First-principles data

Task: estimate the the Bethe-Salpeter equation (on r2SCAN's bands) result for barite-type RbClO4.
Answer: BSE binding energy of the lowest singlet exciton 2.677 eV, exciton singlet–triplet splitting 735.1 meV, offset above S1 of the lowest singlet exciton that is not optically dark 1187 meV and first bright exciton energy above S1 1187 meV

Q: What does the Bethe-Salpeter equation (on r2SCAN's bands) give for GeSe2 [Fdd2, No. 43]?
A: The BSE binding energy of the lowest singlet exciton is 0.335 eV, the exciton singlet–triplet splitting is 135.8 meV, the oscillator strength of the first bright exciton along its strongest polarization direction is 0.5 per nm³, the total oscillator strength per unit volume of the lowest-energy bright exciton is 0.18 per nm³, the offset above S1 of the lowest singlet exciton that is not optically dark is 0.000 meV and the first bright exciton energy above S1 is 211 meV.